Compound & Space group & Case & Theory & Formation energy without structural relaxation [eV] & Total magnetic moment change ΔM [μB] \\
\hline
Y3Rh3Ga8 & Immm & neutral Ga vacancy, site 8l at 0 0.37 0.33, Ga-rich & r2SCAN & 1.80 & 0.0 \\